Computed values

Q: What does SevenNet-l3i5 (machine-learned potential) give for GeO$_8$Pb$_2$Si (#82)?
A: The unit cell volume is 277.7 Å³, the number of formula units Z is 2 and the volume per atom is 11.57 Å³.

Task: estimate the LDA result for AlB$_3$N$_4$ (#44).
Answer: unit cell volume (16 atoms) 160.3 Å³ and volume per atom 10.02 Å³

Q: What does GGA-PBE give for bcc Fe (Im-3m)?
A: The unit cell volume is 22.62 Å³ and the number of atoms in the cell is 2.

Q: What does r²SCAN give for MoSn15Ge16Si32 (P-4)?
A: The unit cell volume is 1535 Å³, the number of formula units Z is 1 and the volume per atom is 23.99 Å³.

Q: What does r²SCAN+U give for Ca2MgNpO6 (P21/c)?
A: The unit cell volume (20 atoms) is 253.0 Å³.

Task: estimate the r²SCAN result for B$_2$InNSb$_2$ (#8).
Answer: unit cell volume 226.5 Å³, number of atoms in the cell 12 and volume per atom 18.87 Å³

Q: What does GGA-PBEsol give for CPbSc$_3$ (#221)?
A: The unit cell volume (5 atoms) is 91.71 Å³ and the volume per atom is 18.34 Å³.

Q: What does GGA-PBEsol give for HRbSe (#2)?
A: The unit cell volume is 168.7 Å³, the number of atoms in the cell is 6 and the volume per atom is 28.11 Å³.

Q: What does GGA-PBEsol give for Al$_6$N$_5$P (#157)?
A: The unit cell volume is 140.7 Å³ and the number of atoms in the cell is 12.

Task: estimate the r²SCAN result for Cs$_3$Cu$_2$I$_5$ (#62).
Answer: unit cell volume 1746 Å³ and number of atoms in the cell 40

Task: estimate the r²SCAN+SOC result for AgBr$_3$ILi$_3$ (#8).
Answer: unit cell volume (16 atoms) 447.1 Å³ and volume per atom 27.94 Å³

Task: estimate the vdW-DF3-opt2 result for BiFTe (#156).
Answer: unit cell volume 74.58 Å³, number of formula units Z 1 and volume per atom 24.86 Å³

Q: What does GGA-PBEsol give for Bi$_2$O$_7$Ru$_2$ pyrochlore?
A: The unit cell volume (88 atoms) is 1076 Å³.

Task: estimate the r²SCAN result for Mg5Ag6In (Immm).
Answer: unit cell volume (24 atoms) 437.8 Å³ and volume per atom 18.24 Å³

Q: What does HSE give for Cu$_2$OSe (#122)?
A: The unit cell volume (16 atoms) is 242.5 Å³.

Task: estimate the LDA result for FeNiBP (Pm).
Answer: unit cell volume (8 atoms) 74.05 Å³

Task: estimate the LDA result for ordered Sn$_{0.125}$Si$_{0.375}$Ge$_{0.5}$ (#215).
Answer: unit cell volume (8 atoms) 181.5 Å³

Task: estimate the r²SCAN result for CdCuF$_6$Rh (#102).
Answer: unit cell volume 237.8 Å³ and number of formula units Z 2

Task: estimate the r²SCAN result for Al$_3$Cs$_3$F$_{18}$LiNaTi (#8).
Answer: unit cell volume (Z = 2) 936.9 Å³

Q: What does r²SCAN+U give for spinel CrGeLiO$_4$ (#74)?
A: The unit cell volume (28 atoms) is 277.5 Å³.

Q: What does PET-MAD-S 1.6 (machine-learned potential) give for F$_6$RbRhSr (#149)?
A: The unit cell volume is 155.4 Å³ and the number of formula units Z is 1.

Task: estimate the HSE result for Ba$_2$Sn (#225).
Answer: unit cell volume 599.9 Å³ and number of atoms in the cell 12

Task: estimate the PET-OMat-S (machine-learned potential) result for NbP (#109).
Answer: unit cell volume (8 atoms) 129.2 Å³ and volume per atom 16.15 Å³

Q: What does r²SCAN give for O$_5$SSn (#62)?
A: The unit cell volume (Z = 4) is 422.2 Å³.

Task: estimate the PET-OMAD-S (machine-learned potential) result for BiAs (R3m).
Answer: unit cell volume (hexagonal axes, Z = 3) 164.4 Å³

Task: estimate the r²SCAN result for BaGe$_2$Pd$_5$ (#71).
Answer: unit cell volume (16 atoms) 298.4 Å³ and volume per atom 18.65 Å³

Q: What does GGA-PBEsol give for Sn2CGe (P-4m2)?
A: The unit cell volume (Z = 2) is 172.6 Å³.

Task: estimate the HISS result for RhAgCu4 (P4/mmm).
Answer: unit cell volume 79.36 Å³ and number of atoms in the cell 6

Task: estimate the MACE-MPA-0 (machine-learned potential) result for NbVMo2 (Fm-3m).
Answer: unit cell volume (Z = 4) 253.6 Å³ and volume per atom 15.85 Å³

Q: What does HSE give for ordered MgS$_{0.6}$Te$_{0.2}$Se$_{0.2}$ (#44)?
A: The unit cell volume is 396.1 Å³ and the number of atoms in the cell is 20.

Q: What does r²SCAN give for AuCuAl (P3m1)?
A: The unit cell volume (3 atoms) is 43.83 Å³.

Q: What does r²SCAN give for Al$_7$N$_8$Y (#8)?
A: The unit cell volume is 361.0 Å³ and the number of formula units Z is 2.